Ge₂Sb₂Te₂Se₃ [P3̄m1] by vdW-DF-cx => unit-cell volume (9 atoms) 237.3 Å³
KUF6 [R-3] by HSE06 hybrid DFT => unit-cell volume (hexagonal axes) 427.3 Å³, number of atoms in the cell 24
La-Au-Zn-In compound LaAuZnIn [F4̄3m] by r2SCAN meta-GGA => unit-cell volume (16 atoms) 362.6 Å³
Zn4Si8O17(BO3)2 [P1] by r2SCAN meta-GGA => unit-cell volume 503.6 Å³, number of formula units Z 1
ZnAlNO [Pmc21] by vdW-DF3-opt1 => unit-cell volume (8 atoms) 88.85 Å³
cadmium mercury telluride (Cd₂HgTe₃) [Cmc2₁] by HSE06 hybrid DFT => unit-cell volume (24 atoms) 849.2 Å³
lanthanum aluminum carbide (La₂Al₃C) [Imm2] by DFT (PBEsol) => unit-cell volume (Z = 2) 249.7 Å³, volume per atom 20.81 Å³
magnesium copper phosphide (MgCuP) [P4/nmm] by r²SCANh => unit-cell volume 89.28 Å³, number of atoms in the cell 6
Nb3Re [P4/mmm] by DFT (PBEsol) => unit-cell volume (4 atoms) 66.56 Å³, volume per atom 16.64 Å³
Ag6ZrF12 [R-3] by r2SCAN meta-GGA => unit-cell volume (hexagonal axes, 57 atoms) 873.2 Å³
zirconium aluminum gallium phosphide (Zr₆AlGaP) [P6̄] by HSE06 hybrid DFT => unit-cell volume 180.8 Å³, number of formula units Z 1
Sc-Mg-Ni compound ScMg₂Ni [Cmcm] by r2SCAN meta-GGA => unit-cell volume (16 atoms) 312.2 Å³, volume per atom 19.51 Å³